When L12 TiCo3 in Pm-3m is calculated with PBEsol (remark: metallic, and in good metals electrons carry most of the heat), the Debye mean of the sound speeds is 4.01 km/s, the highest sound speed in any direction is 7.38 km/s, the lowest sound speed in any direction is 2.71 km/s, the acoustic impedance of a polycrystal is 57.4 MRayl and the least lattice thermal conductivity at 300 K by Cahill's model is 1.28 W/(m K). When CoBO<sub>3</sub> in R-3c, No. 167 is calculated with r2SCAN+U, the Debye mean of the sound speeds is 6.23 km/s, the highest sound speed in any direction is 10.73 km/s, the lowest sound speed in any direction is 5.00 km/s, the acoustic impedance of a polycrystal is 47.7 MRayl and the least lattice thermal conductivity at 300 K by Cahill's model is 1.82 W/(m K).